First-principles data

Na2MoO4 (space group Fd-3m) was studied in DFT (r2SCAN), where its ε_∞ (polaron model input) equals 2.81, its zero-frequency permittivity ε(0) used in polaron modelling equals 5.9 and its mean longitudinal optical phonon energy ħω_LO equals 54 meV.